PBEsol+DMFT predicts that L12 ZrRh3 ((111)-plane biaxial strain: +1.2%) has an electronic heat capacity coefficient γ of 9.156 mJ/(mol K²).

PBEsol+DMFT gives RuAl2 [I4/mmm] (-0.75% biaxial strain in the (100) plane) an electronic heat capacity coefficient γ of 0.735 mJ/(mol K²).